DFT results

Compound	Space group	Theory	Result
PbCsBrCl2 perovskite	#123	MACE-MPA-0 (machine-learned potential)	unit cell volume 199.3 Å³; number of atoms in the cell 5
intermetallic Ag2Zn	#139	r2SCAN meta-GGA	volume of the conventional unit cell (Z = 2) 96.42 Å³
intermetallic La4Y6Pd3Pt	#1	r2SCAN meta-GGA	unit cell volume 399.3 Å³; number of formula units Z 1
copper aluminum chloride CuAlCl4	#112	r²SCAN+rVV10	conventional cell volume 280.4 Å³; number of atoms in the cell 12; volume per atom 23.37 Å³